Calculated properties

Ni₂PdSe₆ in #12 | r2SCAN+rVV10 | intraband plasma frequency: 3.92 eV | rms Fermi velocity ⟨v_F²⟩^(1/2): 5.14 ×10⁵ m/s | ρλ: 17.6 ×10⁻¹⁶ Ω m² | minimum plasma energy ħω_p: 3.66 eV | ωp,max: 4.13 eV | resistivity scaling figure of merit ρλ for the best axis: 16.5 ×10⁻¹⁶ Ω m²
InLa₅Ru₂ in #140 | r²SCAN | intraband plasma frequency: 2.26 eV | rms Fermi velocity ⟨v_F²⟩^(1/2): 2.47 ×10⁵ m/s | ρλ: 25.9 ×10⁻¹⁶ Ω m² | minimum plasma energy ħω_p: 1.91 eV | ωp,max: 2.42 eV | resistivity scaling figure of merit ρλ for the best axis: 22.6 ×10⁻¹⁶ Ω m²
Mg15Ag in P-6m2 | r²SCAN | intraband plasma frequency: 5.81 eV | rms Fermi velocity ⟨v_F²⟩^(1/2): 9.01 ×10⁵ m/s | ρλ: 14.2 ×10⁻¹⁶ Ω m² | minimum plasma energy ħω_p: 5.77 eV | ωp,max: 5.88 eV | resistivity scaling figure of merit ρλ for the best axis: 13.7 ×10⁻¹⁶ Ω m²
Ag₂CoLa₆Ni in #148 | r²SCAN | intraband plasma frequency: 2.47 eV | rms Fermi velocity ⟨v_F²⟩^(1/2): 2.53 ×10⁵ m/s | ρλ: 22.3 ×10⁻¹⁶ Ω m² | minimum plasma energy ħω_p: 2.16 eV | ωp,max: 2.61 eV | resistivity scaling figure of merit ρλ for the best axis: 20.3 ×10⁻¹⁶ Ω m²
Cr₃RhTe₈ in #166 | r2SCAN+rVV10 | intraband plasma frequency: 3.30 eV | rms Fermi velocity ⟨v_F²⟩^(1/2): 5.06 ×10⁵ m/s | ρλ: 24.2 ×10⁻¹⁶ Ω m² | minimum plasma energy ħω_p: 2.53 eV | ωp,max: 3.62 eV | resistivity scaling figure of merit ρλ for the best axis: 19.8 ×10⁻¹⁶ Ω m²
GaScZr in #194 | r²SCAN | intraband plasma frequency: 1.79 eV | rms Fermi velocity ⟨v_F²⟩^(1/2): 2.32 ×10⁵ m/s | ρλ: 37.8 ×10⁻¹⁶ Ω m² | minimum plasma energy ħω_p: 1.70 eV | ωp,max: 1.97 eV | resistivity scaling figure of merit ρλ for the best axis: 34.0 ×10⁻¹⁶ Ω m²
InSe₈Ti₄ in #166 | r2SCAN+rVV10 | intraband plasma frequency: 1.91 eV | rms Fermi velocity ⟨v_F²⟩^(1/2): 2.98 ×10⁵ m/s | ρλ: 42.1 ×10⁻¹⁶ Ω m² | minimum plasma energy ħω_p: 0.96 eV | ωp,max: 2.24 eV | resistivity scaling figure of merit ρλ for the best axis: 31.2 ×10⁻¹⁶ Ω m²
FeScZr in #12 | r²SCAN | intraband plasma frequency: 2.00 eV | rms Fermi velocity ⟨v_F²⟩^(1/2): 1.92 ×10⁵ m/s | ρλ: 25.9 ×10⁻¹⁶ Ω m² | minimum plasma energy ħω_p: 1.43 eV | ωp,max: 2.41 eV | resistivity scaling figure of merit ρλ for the best axis: 18.4 ×10⁻¹⁶ Ω m²